First-principles data

According to PBEsol, Ir2ZnGe (space group Fm-3m) has a density of states within about 0.2 eV of the Fermi level of 0.390 states/eV per atom, a mean Fermi velocity of 3.783 10⁵ m/s, a shear modulus (Hill average) of 49.42 GPa, a Young's modulus (Hill average) of 138.9 GPa, an elastic constant C11 of 281.3 GPa and an elastic constant C12 of 225.6 GPa.